DFT results

Mg2Mo3O8 in #186 was studied in r2SCAN+U, where its ΔEf equals -2.3 eV/atom.